{"formula": "cubic O3SnSr", "xc": "DFT-r2SCAN", "formation energy [eV per atom]": -2.45}
{"formula": "Ca3Ni4Si4N3", "sg": "I4/mmm", "xc": "DFT-r2SCAN", "mean atoms-in-molecules (AIM) basin volume for Ca [Å3]": 12.3, "mean atoms-in-molecules (AIM) basin volume for Ni [Å3]": 14.2, "mean atoms-in-molecules (AIM) basin volume for Si [Å3]": 11.7, "mean atoms-in-molecules (AIM) basin volume for N [Å3]": 17.5}
{"formula": "CdLiSb", "sg": "#186", "xc": "DFT-HSE06", "calculated energy band gap [eV]": 0.66}
{"formula": "AsInTeZn", "sg": "#160", "xc": "r2SCAN and r2SCAN+rVV10", "ion-clamped dielectric constant": 10.2, "ε0 − ε∞": 2.74, "refractive index": 3.19, "birefringence Δn": 0.039, "reflectance R (hν < Eg)": 0.273, "electronic contribution to the polarizability [Å³ per formula unit]": 20.3}
{"formula": "Rb2Na2CmO4", "sg": "#12", "xc": "DFT-r2SCAN", "total moment μ_tot [μB per formula unit]": 0.00}
{"formula": "BiSb2Sn", "sg": "#123", "xc": "r2SCAN+rVV10", "product of resistivity and electron mean free path along the least favourable axis [×10⁻¹⁶ Ω m²]": 10.6}
{"formula": "FrLi3S2", "sg": "#12", "xc": "DFT-r2SCAN", "formation energy [eV per atom]": -1.40}
{"formula": "Bi2Se3", "sg": "#167", "case": "at the lattice parameters of Bi2S3", "xc": "r2SCAN+D4", "min. optical phonon freq. at Γ (imag. as negative) [cm-1]": 14.42}
{"formula": "alpha-Mn3O4", "xc": "HSE06+D3", "remark": "D3 may have made this false", "calculated energy band gap [eV]": 2.88}
{"formula": "trigonal SrMg2Sb2(0001)/orthorhombic MoO3(100) junction", "xc": "r2SCAN+rVV10 with HSE06 band edges", "ΔEv (SrMg2Sb2 relative to MoO3) [eV]": 3.02, "ΔEc (SrMg2Sb2 relative to MoO3) [eV]": 1.11}
{"formula": "CuAu-ordered GaAs0.5P0.5", "sg": "#115", "xc": "DFT-r2SCAN", "max. thickness-shear k² [%]": 0.5, "thin-film piezo coefficient e31f (max.) [C/m²]": 0.20, "maximum piezoelectric energy-harvesting figure of merit (FOM) [GPa]": 0.4}
{"formula": "HfO6SnSr2", "sg": "#14", "case": "temperature: 300 K", "xc": "DFT-r2SCAN", "lattice thermal conductivity κL in the a direction [W/m-K]": 4.5, "b-axis lattice thermal conductivity [W/m-K]": 4.8, "phonon thermal conductivity parallel to c [W/m-K]": 4.7}
{"formula": "cubic TmAu(111)/hexagonal V2GaC(0001)", "xc": "r2SCAN+rVV10", "interface separation energy [J/m2]": 3.01, "shortest nearest-neighbour distance across the interface [Å]": 2.71, "junction contact potential [eV]": -1.21}
{"formula": "N8Si5Sr2", "sg": "#31", "xc": "DFT-r2SCAN", "root-mean-square displacement of Sr along one axis at 298 K [Å]": 0.087, "root-mean-square displacement of Si along one axis at 298 K [Å]": 0.055, "root-mean-square displacement of N along one axis at 298 K [Å]": 0.079}
{"formula": "hcp Al", "sg": "P63/mmc", "xc": "MS0", "average DOS within approximately ±0.4 eV of the Fermi level [states/eV per atom]": 0.416}
{"formula": "RbAlS3", "sg": "Cc", "xc": "DFT-HSE06", "calculated energy band gap [eV]": 3.55}